Simulation summary

Pb2ZrTiO6 (P4mm) | GGA-PBE | cell volume V 143.2 Å³ | number of atoms in the cell 10
ZrPt2Si2 (I4/mmm) | r²SCAN | unit-cell volume 160.4 Å³ | number of formula units Z 2 | volume per atom 16.04 Å³
Sn2Ge7Si6 (C2221) | r²SCAN+rVV10 | unit-cell volume (60 atoms) 1391 Å³ | volume per atom 23.19 Å³
Co3PdSi4 (R3) | GGA-PBE | cell volume (hexagonal axes, Z = 3) 281.3 Å³